1. low kalsilite (KAlSiO4): HSE unit cell volume (Z = 2) 204.0 Å³, volume per atom 14.57 Å³
2. Hg5BeS3Se3 (space group #156): PET-OMat-S (machine-learned potential) cell volume V 319.0 Å³, number of atoms in the cell 12
3. CoNi5 (space group #187): r²SCAN unit cell volume (6 atoms) 63.42 Å³, volume per atom 10.57 Å³
4. C2H4Sb4 (space group #9): rVV10 unit cell volume (Z = 4) 803.2 Å³, volume per atom 20.08 Å³